First-principles data

MPB, on r2SCAN with the gap of HSE06 run on HfSnGeO₆ (space group P4₂nm) finished: short-wavelength limit of anomalous group-velocity dispersion in a waveguide = 547 nm